Calculated properties

At the SevenNet-0 (machine-learned potential) level, Ag1 Co1 Sb2 (space group P-3m1) shows a unit cell volume (Z = 1) of 83.20 Å³.
According to PET-OMAD-S (machine-learned potential), YScSi2O7 (space group C2) has a unit cell volume of 266.4 Å³ and a number of atoms in the cell of 22.
At the rMS-RPBEl level, Br4 In1 K1 Rb2 (space group P2/m) shows a cell volume V (Z = 1) of 351.8 Å³ and a volume per atom of 43.97 Å³.
According to MACE-MPA-0+D3(BJ) (machine-learned potential), Ge1 O8 Sn1 Zr2 (space group I-42m) has a unit cell volume of 266.2 Å³ and a number of atoms in the cell of 24.